DFT-r2SCAN predicts that ytterbium hexaboride (space group Pm-3m) has a cell volume (Z = 1) of 69.72 Å³ and a volume per atom of 9.960 Å³.
r2SCAN+rVV10 gives VRe2O8 (space group P-3m1) a unit-cell volume (11 atoms) of 165.0 Å³.
DFT-r2SCAN gives BaPt3Ge (space group P4mm) a cell volume (Z = 1) of 101.9 Å³.
DFT-PBE predicts that CsIrGe (space group P4/nmm) has a unit cell volume (Z = 2) of 223.8 Å³.
DFT-PBEsol gives CrCo2GaC (space group P4/mmm) a volume of the unit cell of 52.66 Å³ and a number of formula units Z of 1.
r2SCAN+rVV10 gives lithium hexafluoroplumbate(IV) (space group P-31m) a volume of the unit cell (9 atoms) of 99.27 Å³.
MACE-MPA-0 (machine-learned potential) predicts that Ta4Pd (space group Fmmm) has a volume of the unit cell (20 atoms) of 351.1 Å³ and a volume per atom of 17.56 Å³.
TPSS predicts that AuIn2Sn2 (space group I4mm) has a unit cell volume (10 atoms) of 244.4 Å³.